Simulation summary

r2SCAN+U gives alluaudite-type AgCo3H2P3O12 an other spins edge below the valence band top of 0.02 eV and an other spins edge above the conduction band bottom of 0.12 eV.
r2SCAN+U gives Cs2CuPu3O12 (space group P-1) an other spins edge below the valence band top of 0.27 eV and an other spins edge above the conduction band bottom of 0.00 eV.
r2SCAN+U predicts that monoclinic Li2V2P3O12 has an other spins edge below the valence band top of 1.59 eV and an other spins edge above the conduction band bottom of 0.99 eV.
r2SCAN+U predicts that MoTl3F7 (space group Cm, #8) has an other spins edge below the valence band top of 1.23 eV and an other spins edge above the conduction band bottom of 0.29 eV.
r2SCAN+rVV10 gives UCe2Na2Se6 (space group C2/m, #12) an other spins edge below the valence band top of 0.02 eV and an other spins edge above the conduction band bottom of 0.75 eV.
DFT-r2SCAN gives Gd7YO12 (space group I212121) an other spins edge below the valence band top of 0.11 eV and an other spins edge above the conduction band bottom of 0.19 eV.
r2SCAN+U predicts that Mn2Fe(PO4)3 (space group C2/c) has an other spins edge below the valence band top of 0.98 eV and an other spins edge above the conduction band bottom of 2.45 eV.